Calculated properties

| Crystal | Symmetry | Method | Result |
|---|---|---|---|
| Al₂MgTe₄ | Ama2 | DFT-HSE06 | volume of the unit cell (Z = 4) 917.4 Å³; volume per atom 32.76 Å³ |
| TaSe2 | C2/m | PBE+D3(BJ) | unit cell volume (18 atoms) 375.9 Å³ |
| LaGeP₂ | P-1 | r²SCAN+rVV10 | volume of the conventional unit cell (16 atoms) 379.5 Å³; volume per atom 23.72 Å³ |
| Tl | P63/mmc | DFT (LDA) | volume of the unit cell (2 atoms) 54.11 Å³; volume per atom 27.06 Å³ |
| YRu2Ga2B | P4/mmm | DFT (LDA) | unit-cell volume (6 atoms) 90.16 Å³ |
| SnCs₂BrI₅ | I4mm | PET-OMAD-S (machine-learned potential) | unit cell volume 751.5 Å³; number of atoms in the cell 18 |
| K4AcPu3O12 | C2/m | r²SCAN+U | unit cell volume (40 atoms) 655.2 Å³ |
| magnesium telluride | R-3m | PBEsol+D3(BJ) | volume of the conventional unit cell (hexagonal axes, 12 atoms) 359.8 Å³; volume per atom 29.98 Å³ |
| Na2Nb2O3S3 | R3 | DFT-PBE | volume of the unit cell (hexagonal axes, 30 atoms) 512.8 Å³ |
| TiV | Cmmm | DFT-PBE | volume of the unit cell (4 atoms) 60.68 Å³ |
| hafnium dioxide | Pbcn | r²SCAN+D3(BJ) | cell volume (12 atoms) 146.0 Å³ |
| MnNaCsSe₃ | P2₁/m | r²SCAN+rVV10 | unit cell volume 343.0 Å³; number of atoms in the cell 12; volume per atom 28.58 Å³ |